* Sb2CuCS2 (space group P3m1): PBEsol unit cell volume (6 atoms) 109.9 Å³, volume per atom 18.32 Å³
* elemental tantalum (space group Cccm): spline MEAM (force field) unit cell volume 226.3 Å³, number of atoms in the cell 12, volume per atom 18.85 Å³
* CaNi2AlIn (space group I-4m2): r2SCAN volume of the conventional unit cell 181.5 Å³, number of atoms in the cell 10
* LaScO3 (space group P-6m2): PBE cell volume (Z = 1) 94.88 Å³
* Ca2Pt2Hg (space group Immm): HISS+SOC unit cell volume 223.4 Å³, number of formula units Z 2
* ScTi2N2 (space group Immm): MACE-MPA-0 (machine-learned potential) volume of the unit cell 124.3 Å³, number of atoms in the cell 10, volume per atom 12.43 Å³
* KTlS (space group P2_1/m): r2SCAN+SOC cell volume (6 atoms) 189.5 Å³, volume per atom 31.58 Å³
* hcp Hf (space group P63/mmc): PBE unit cell volume (2 atoms) 44.87 Å³
* MgMn6Ge6 (space group P6/mmm): PBE unit cell volume 185.4 Å³, number of formula units Z 1
* Ga5Al2P4Sb3 (space group R3m): PET-OMAD-S (machine-learned potential) unit cell volume (hexagonal axes) 993.3 Å³, number of atoms in the cell 42
* ScRuCo2C (space group P4/mmm): r2SCAN+rVV10 conventional cell volume (Z = 1) 58.71 Å³
* V4CrTe4 (space group I4/m): PET-OMat-S (machine-learned potential) unit cell volume (Z = 2) 366.2 Å³
* Nb3Sb2Te5 (space group I-43m): r2SCAN volume of the unit cell (40 atoms) 968.4 Å³
* Na9Ga25N25 (space group P3m1): r2SCAN unit cell volume (59 atoms) 821.9 Å³
* reidite-type hafnium(IV) silicate: SevenNet-0+D3(BJ) (machine-learned potential) unit cell volume 232.6 Å³, number of atoms in the cell 24, volume per atom 9.690 Å³
* Rb3AuIn8 (space group I-4m2): r2SCAN+rVV10 conventional cell volume (24 atoms) 776.9 Å³, volume per atom 32.37 Å³
* Sb2SiS5 (space group P2_12_12): r2SCAN+rVV10 cell volume 422.2 Å³, number of formula units Z 2
* Ti3BeBO (space group Cmcm): PBE unit cell volume 264.0 Å³, number of formula units Z 4
* aurous iodide (space group Cmcm): r2SCAN+D3(BJ) (remark: doubtful: it relaxed to a cell whose proportions differ from the given one's by over 8%) unit cell volume 270.9 Å³, number of atoms in the cell 8
* Zr5P10O28F14 (space group C2/m): r2SCAN+rVV10 cell volume (Z = 2) 1540 Å³
* Be15CdSi16As16P16 (space group P1): r2SCANh unit cell volume (Z = 1) 1150 Å³
* K2ZnSi4O10 (space group P2_12_12_1): r2SCAN cell volume (Z = 4) 998.2 Å³
* HfZrCr2N4 (space group Pmm2): PBEsol unit cell volume 79.67 Å³, number of atoms in the cell 8
* Sn2Si3GeSb8 (space group Pm): PBEsol unit cell volume 422.6 Å³, number of atoms in the cell 14